Computed values

Calculations on ZnWSe4 (space group No. 15) with rVV10 yield a shortest distance from Se to its first shell of neighbours of 2.388 Å and a longest distance from Se to its first shell of neighbours of 2.775 Å.